compound, symmetry, theory, result
V6MoGe, Pm-3, PBEsol, cell volume V (Z = 1) 107.6 Å³; volume per atom 13.45 Å³
hexagonal AuAgK2Se2, P-6m2, HSE06, cell volume V 167.3 Å³; number of atoms in the cell 6; volume per atom 27.88 Å³
Ru2NiAl, P4/mmm, PET-OMat-S (machine-learned potential), cell volume V 51.54 Å³; number of formula units Z 1
cubic Al3Ta3B, Fd-3m, r2SCAN, cell volume V (Z = 16) 1676 Å³
tetragonal Ni2FeP2, P-4m2, r2SCAN, cell volume V (Z = 1) 58.65 Å³
tetragonal Cu4Ag2Ni, I4mm, vdW-DF-C09, cell volume V 178.2 Å³; number of atoms in the cell 14
hexagonal ordered Ta0.5Nb0.5C, P-6m2, PBE, cell volume V 52.91 Å³; number of atoms in the cell 4
rhombohedral HgS, R3m, r2SCAN, "cell volume V (hexagonal axes, Z = 9) 469.0 Å³"